Within r²SCAN+rVV10 with HSE06 band edges, R-3m RbHoO2(0001) on P-3m1 MgCl2(0001) (remark: 4f levels left out) is found to have a valence band offset ΔE_v (positive if lower in MgCl2) of 6.15 eV and a conduction band offset ΔE_c (positive if lower in MgCl2) of 4.22 eV.

Within r²SCAN+rVV10 with HSE06 band edges, Ba2TiO4 (001) covered by SrTiO3 (100), fit 2 is found to have a valence band offset ΔE_v (positive if lower in Ba2TiO4) of -0.159 eV and a conduction band offset ΔE_c (positive if lower in Ba2TiO4) of -2.59 eV.

cubic CdS (100) covered by CrN (100) was studied in r²SCAN+rVV10 with HSE06 band edges, where its valence band offset ΔE_v (positive if lower in CdS) equals 1.24 eV and its conduction band offset ΔE_c (positive if lower in CdS) equals 0.75 eV.

BAs (110) covered by Mg2SiO4 (010) was studied in r²SCAN+rVV10 with HSE06 band edges, where its valence band offset ΔE_v (positive if lower in BAs) equals -3.99 eV and its conduction band offset ΔE_c (positive if lower in BAs) equals 1.04 eV.

Within r²SCAN+rVV10 with HSE06 band edges, Si (111) covered by Y3TaO7 (110) is found to have a valence band offset ΔE_v (positive if lower in Si) of -3.70 eV and a conduction band offset ΔE_c (positive if lower in Si) of 0.246 eV.

Within r²SCAN+rVV10 with HSE06 band edges, hexagonal MoS2 (0001) covered by Bi2OS2 (001) is found to have a valence band offset ΔE_v (positive if lower in MoS2) of 0.123 eV and a conduction band offset ΔE_c (positive if lower in MoS2) of -0.384 eV.

Within r²SCAN+rVV10 with HSE06 band edges, Y2SiO5 (20-1) covered by YNiBi (110), fit 2 is found to have a valence band offset ΔE_v (positive if lower in Y2SiO5) of 5.04 eV and a conduction band offset ΔE_c (positive if lower in Y2SiO5) of -1.31 eV.

V2O5 (001) covered by HgCdTe2 (100) [zincblende (110)] was studied in r²SCAN+rVV10 with HSE06 band edges, where its valence band offset ΔE_v (positive if lower in V2O5) equals 2.54 eV and its conduction band offset ΔE_c (positive if lower in V2O5) equals 0.14 eV.

Within r²SCAN+rVV10 with HSE06 band edges, 4H SiC(10-10) on R-3m RbHoO2(0001) (remark: 4f levels left out) is found to have a valence band offset ΔE_v (positive if lower in RbHoO2) of -0.92 eV and a conduction band offset ΔE_c (positive if lower in RbHoO2) of -2.84 eV.

Within r²SCAN+rVV10 with HSE06 band edges, NaScO2 (0001) covered by rhombohedral MoS2 (0001) is found to have a valence band offset ΔE_v (positive if lower in NaScO2) of -0.34 eV and a conduction band offset ΔE_c (positive if lower in NaScO2) of -4.72 eV.

Within r²SCAN+rVV10 with HSE06 band edges, hexagonal ZnS (10-10) [4H polytype] covered by Cu3AsS4 (010) is found to have a valence band offset ΔE_v (positive if lower in ZnS) of 0.96 eV and a conduction band offset ΔE_c (positive if lower in ZnS) of -1.51 eV.

SrNb2O6 (101) covered by hexagonal Si3N4 (11-20) was studied in r²SCAN+rVV10 with HSE06 band edges, where its valence band offset ΔE_v (positive if lower in SrNb2O6) equals -0.953 eV and its conduction band offset ΔE_c (positive if lower in SrNb2O6) equals 0.327 eV.

Ga2AsP (100) [zincblende (110)] covered by Cu2HgGeS4 (001), fit 2 was studied in r²SCAN+rVV10 with HSE06 band edges, where its valence band offset ΔE_v (positive if lower in Ga2AsP) equals -0.164 eV and its conduction band offset ΔE_c (positive if lower in Ga2AsP) equals -0.840 eV.

SnWO4 (110) covered by hexagonal BN (0001) was studied in r²SCAN+rVV10 with HSE06 band edges, where its valence band offset ΔE_v (positive if lower in SnWO4) equals -0.38 eV and its conduction band offset ΔE_c (positive if lower in SnWO4) equals 3.36 eV.

ZrSiO4 (110) covered by TeO2 (101) was studied in r²SCAN+rVV10 with HSE06 band edges, where its valence band offset ΔE_v (positive if lower in ZrSiO4) equals 1.44 eV and its conduction band offset ΔE_c (positive if lower in ZrSiO4) equals -0.92 eV.

Within r²SCAN+rVV10 with HSE06 band edges, Pca21 HfO2(100) on P-3m1 SrZn2P2(0001) is found to have a valence band offset ΔE_v (positive if lower in SrZn2P2) of -3.89 eV and a conduction band offset ΔE_c (positive if lower in SrZn2P2) of 0.709 eV.

Within r²SCAN+rVV10 with HSE06 band edges, Ba3TiS5 (001) covered by LiF (100) is found to have a valence band offset ΔE_v (positive if lower in Ba3TiS5) of -6.03 eV and a conduction band offset ΔE_c (positive if lower in Ba3TiS5) of 3.62 eV.

Within r²SCAN+rVV10 with HSE06 band edges, Fd-3m Si(111) on C2/c ZnSiO3(100) is found to have a valence band offset ΔE_v (positive if lower in ZnSiO3) of 2.98 eV and a conduction band offset ΔE_c (positive if lower in ZnSiO3) of -1.46 eV.

SiO2 (001) [I-42d] covered by BaSnF6 (01-12), fit 2 was studied in r²SCAN+rVV10 with HSE06 band edges, where its valence band offset ΔE_v (positive if lower in SiO2) equals -1.59 eV and its conduction band offset ΔE_c (positive if lower in SiO2) equals -1.66 eV.

AlInN2 (100) [wurtzite (11-20)] covered by Sr3P4 (110) was studied in r²SCAN+rVV10 with HSE06 band edges, where its valence band offset ΔE_v (positive if lower in AlInN2) equals 0.888 eV and its conduction band offset ΔE_c (positive if lower in AlInN2) equals -0.126 eV.

Sb2TeSe2 (0001) covered by Gd2O3 (110) was studied in r²SCAN+rVV10 with HSE06 band edges (remark: 4f levels left out), where its valence band offset ΔE_v (positive if lower in Sb2TeSe2) equals -1.18 eV and its conduction band offset ΔE_c (positive if lower in Sb2TeSe2) equals 3.71 eV.

Within r²SCAN+rVV10 with HSE06 band edges, hexagonal MoTe2 (0001) covered by cubic GaN (110) is found to have a valence band offset ΔE_v (positive if lower in MoTe2) of -0.855 eV and a conduction band offset ΔE_c (positive if lower in MoTe2) of 0.941 eV.

CdSnAs2 (110) covered by cubic CdSe (110) was studied in r²SCAN+rVV10 with HSE06 band edges (remark: not checked against measurements), where its valence band offset ΔE_v (positive if lower in CdSnAs2) equals -0.85 eV and its conduction band offset ΔE_c (positive if lower in CdSnAs2) equals 0.35 eV.

Within r²SCAN+rVV10 with HSE06 band edges, BaBr2 (001) covered by RuAl2 (101) is found to have a valence band offset ΔE_v (positive if lower in BaBr2) of 3.05 eV and a conduction band offset ΔE_c (positive if lower in BaBr2) of -1.55 eV.

Fm-3m NaF(100) on Pm-3m Ca3PN(100), fit 3 was studied in r²SCAN+rVV10 with HSE06 band edges, where its valence band offset ΔE_v (positive if lower in Ca3PN) equals -6.36 eV and its conduction band offset ΔE_c (positive if lower in Ca3PN) equals 0.859 eV.

NbBO4 (110) covered by MnO2 (100) was studied in r²SCAN+rVV10 with HSE06 band edges, where its valence band offset ΔE_v (positive if lower in NbBO4) equals 0.59 eV and its conduction band offset ΔE_c (positive if lower in NbBO4) equals -1.94 eV.

NaHF2 (01-12) covered by InNbO4 (010) was studied in r²SCAN+rVV10 with HSE06 band edges, where its valence band offset ΔE_v (positive if lower in NaHF2) equals 2.73 eV and its conduction band offset ΔE_c (positive if lower in NaHF2) equals -1.82 eV.

Within r²SCAN+rVV10 with HSE06 band edges, BaZrO3 (100) covered by InGaO3 (11-20) is found to have a valence band offset ΔE_v (positive if lower in BaZrO3) of 0.427 eV and a conduction band offset ΔE_c (positive if lower in BaZrO3) of -0.955 eV.

Within r²SCAN+rVV10 with HSE06 band edges, F-43m CuI(100) on F-43m CdS(100), fit 2 (remark: not checked against measurements) is found to have a valence band offset ΔE_v (positive if lower in CdS) of 1.59 eV and a conduction band offset ΔE_c (positive if lower in CdS) of 2.03 eV.

R-3m Ba2NF(10-14) on I41/amd Mg2NF(001) was studied in r²SCAN+rVV10 with HSE06 band edges, where its valence band offset ΔE_v (positive if lower in Mg2NF) equals 0.73 eV and its conduction band offset ΔE_c (positive if lower in Mg2NF) equals -1.11 eV.

YAlO3 (100) covered by SrBi2O4 (100), fit 2 was studied in r²SCAN+rVV10 with HSE06 band edges, where its valence band offset ΔE_v (positive if lower in YAlO3) equals 1.88 eV and its conduction band offset ΔE_c (positive if lower in YAlO3) equals -1.94 eV.

CsPbF3 (100) covered by CaSO4 (010) was studied in r²SCAN+rVV10 with HSE06 band edges, where its valence band offset ΔE_v (positive if lower in CsPbF3) equals -3.46 eV.